With r2SCAN with HSE06's shift, we obtain for melt-quenched amorphous Ge₃₁Sb₁₆Se₅₃ (remark: a learned potential made the glass) a refractive index at 1550 nm of 3.411.
Calculations on melt-quenched amorphous Se₈₁Si₁₁Te₈ with r2SCAN with HSE06's shift (remark: a learned potential made the glass) yield a refractive index at 1550 nm of 2.599.
With r2SCAN with HSE06's shift, we obtain for amorphous Sb34Ge15Se51 (remark: a learned potential made the glass) a refractive index at 1550 nm of 3.499.